First-principles data

Task: estimate the r2SCAN+U result for CaFeLaNiO₆ in Pc, monoclinic (calculated at 300 K).
Answer: frequency below which heat is carried in 100 nm grains (50%) 70 cm-1 and frequency below which heat is carried in 100 nm grains (90%) 377 cm-1

Q: What does DFT-r2SCAN give for Cr₂NiSe₄ in C2/m, monoclinic (calculated at 600 K)?
A: The frequency below which heat is carried in 100 nm grains (50%) is 72 cm-1 and the frequency below which heat is carried in 100 nm grains (90%) is 141 cm-1.

Task: estimate the r2SCAN+U result for 6H-A Ba₃NiO₉Sb₂ (calculated at 300 K).
Answer: frequency below which heat is carried in 100 nm grains (50%) 69 cm-1 and frequency below which heat is carried in 100 nm grains (90%) 308 cm-1

Q: What does DFT-r2SCAN give for BiF₇Sr in P2₁/m, monoclinic (calculated at 300 K)?
A: The frequency below which heat is carried in 100 nm grains (50%) is 57 cm-1 and the frequency below which heat is carried in 100 nm grains (90%) is 290 cm-1.

Task: estimate the r2SCAN+rVV10 result for SrAl2Se2S2 in Cccm (at 600 K).
Answer: frequency below which heat is carried in 100 nm grains (50%) 56 cm-1 and frequency below which heat is carried in 100 nm grains (90%) 184 cm-1

Task: estimate the r2SCAN+U result for FeMgO₄Si olivine (calculated at 600 K).
Answer: frequency below which heat is carried in 100 nm grains (50%) 106 cm-1 and frequency below which heat is carried in 100 nm grains (90%) 339 cm-1

Q: What does r2SCAN+rVV10 give for Ba2SnSb2 in Cmc21 (at 300 K)?
A: The frequency below which heat is carried in 100 nm grains (50%) is 36 cm-1 and the frequency below which heat is carried in 100 nm grains (90%) is 79 cm-1.

Q: What does DFT-r2SCAN give for Ga₂SSi in I4̄2d, tetragonal (calculated at 600 K)?
A: The frequency below which heat is carried in 100 nm grains (50%) is 64 cm-1 and the frequency below which heat is carried in 100 nm grains (90%) is 128 cm-1.

Task: estimate the DFT-r2SCAN result for barium yttrium oxide in Cmcm, orthorhombic (calculated at 600 K).
Answer: frequency below which heat is carried in 100 nm grains (50%) 81 cm-1 and frequency below which heat is carried in 100 nm grains (90%) 226 cm-1

Task: estimate the r2SCAN+U result for MnO₄Ta in C2/m, monoclinic (calculated at 300 K).
Answer: frequency below which heat is carried in 100 nm grains (50%) 85 cm-1 and frequency below which heat is carried in 100 nm grains (90%) 276 cm-1

Task: estimate the r2SCAN+rVV10 result for BaSr3Bi2O in I4mm (at 600 K).
Answer: frequency below which heat is carried in 100 nm grains (50%) 46 cm-1 and frequency below which heat is carried in 100 nm grains (90%) 133 cm-1

Task: estimate the r2SCAN+rVV10 result for Ca₃SSe₂ in P3̄m1, trigonal (calculated at 600 K).
Answer: frequency below which heat is carried in 100 nm grains (50%) 92 cm-1 and frequency below which heat is carried in 100 nm grains (90%) 165 cm-1

Task: estimate the r2SCAN+U result for CoF₄Zn in P2₁/c, monoclinic (calculated at 300 K).
Answer: frequency below which heat is carried in 100 nm grains (50%) 94 cm-1 and frequency below which heat is carried in 100 nm grains (90%) 224 cm-1

Task: estimate the r2SCAN+rVV10 result for PtGeSeS2 in C2/m (at 300 K).
Answer: frequency below which heat is carried in 100 nm grains (50%) 65 cm-1 and frequency below which heat is carried in 100 nm grains (90%) 133 cm-1

Q: What does DFT-r2SCAN give for γ-barium metaphosphate (calculated at 300 K)?
A: The frequency below which heat is carried in 100 nm grains (50%) is 64 cm-1 and the frequency below which heat is carried in 100 nm grains (90%) is 508 cm-1.

Q: What does DFT-r2SCAN give for Mg3PdO2(BO3)2 in C2/m (at 300 K)?
A: The frequency below which heat is carried in 100 nm grains (50%) is 159 cm-1 and the frequency below which heat is carried in 100 nm grains (90%) is 302 cm-1.